First-principles data

| formula | symmetry | method | hole density of states mass [m_e] | effective density of valence states at 300 K [per cm³] | distance to the next valence band [eV] |
|---|---|---|---|---|---|
| monoclinic ScOI | #12 | r2SCAN+rVV10 | 3.1 | 1.4e+20 | 0.01 |
| orthorhombic As₂SO₆ | #18 | r2SCAN+rVV10 | 1.9 | 6.8e+19 | 0.00 |
| orthorhombic TlGeON | #29 | r2SCAN+rVV10 | 7.7 | 5.4e+20 | 0.00 |
| monoclinic TlHg₃Cl₇ | #12 | r2SCAN+rVV10 | 2.1 | 7.7e+19 | 0.33 |
| triclinic AuGaI₂Br₂ | #1 | r2SCAN+rVV10 | 1.6 | 5.1e+19 | 0.23 |